{"formula": "KAgC2O5", "sg": "No. 1", "xc": "r2SCAN", "magnetic moment per atom [μB/atom]": 0.00}
{"formula": "Ba2HgWO6", "sg": "I4/m", "xc": "HSEsol", "formation enthalpy [eV per atom]": -2.29}
{"formula": "Cs2RuO4", "sg": "C2/m", "xc": "r²SCAN+rVV10", "formation enthalpy [eV per atom]": -1.52}
{"formula": "Tl3Bi2I9", "sg": "No. 164", "xc": "r²SCAN+rVV10", "magnetic moment per atom [μB/atom]": 0.00}